DFT results

Formula & Symmetry & Theory & Remark & Result \\
\hline
Ta$_2$RuRh & Fm$\bar{3}$m, No. 225 & SCAN & - & unit cell volume 248.9 Å³; number of atoms in the cell 16; volume per atom 15.55 Å³ \\
ReCoRa2O6 & Fm-3m & r2SCAN+U & - & conventional cell volume (Z = 4) 554.8 Å³; volume per atom 13.87 Å³ \\
MnGeO & Cm, No. 8 & r²SCAN & - & unit cell volume (12 atoms) 185.5 Å³ \\
Sr$_2$LuFeO$_6$ & Fm$\bar{3}$m, No. 225 & r²SCAN & not the ground state & volume of the conventional unit cell 507.4 Å³; number of atoms in the cell 40 \\
Dy & P6$_3$/mmc, No. 194 & optB86b-vdW & - & unit-cell volume 180.3 Å³; number of atoms in the cell 6 \\
MgSnBr$_6$ & R$\bar{3}$, No. 148 & PBEsol & - & volume of the conventional unit cell (hexagonal axes, Z = 3) 672.4 Å³; volume per atom 28.02 Å³ \\
HgPtCl$_6$ & C2/m, No. 12 & SCAN+rVV10 & - & cell volume (Z = 2) 387.2 Å³ \\
Co$_2$Pd$_2$SbAs & P4mm, No. 99 & HSE06 & - & conventional cell volume 87.43 Å³; number of atoms in the cell 6 \\
BaMoSe$_4$ & I4$_1$/a, No. 88 & PET-MAD-S 1.6 (machine-learned potential) & - & cell volume V (24 atoms) 772.2 Å³ \\
CsSnClBr$_2$ & P4/mmm, No. 123 & MACE-MPA-0+D3(BJ) (machine-learned potential) & - & volume of the unit cell (Z = 1) 186.6 Å³ \\
Na$_2$SiP$_2$ & Ibam, No. 72 & PBEsol & - & unit-cell volume (20 atoms) 432.3 Å³ \\
Cs$_2$MgBr$_2$Cl$_2$ & I4/mmm, No. 139 & r2SCAN+SOC & - & cell volume 472.4 Å³; number of formula units Z 2 \\
Ag$_2$TeBr$_6$ & R$\bar{3}$, No. 148 & vdW-DF-cx & - & cell volume (hexagonal axes, Z = 3) 744.7 Å³ \\
TaNb$_2$Fe$_8$Al & P3m1, No. 156 & r²SCAN & - & volume of the unit cell (12 atoms) 159.8 Å³ \\
ordered PtGe$_{0.125}$Si$_{0.875}$ & Pm, No. 6 & PBE & - & unit cell volume (16 atoms) 249.3 Å³; volume per atom 15.58 Å³ \\
BaMgZnGa$_2$ & I$\bar{4}$m2, No. 119 & MACE-MPA-0 (machine-learned potential) & - & unit cell volume 245.2 Å³; number of atoms in the cell 10 \\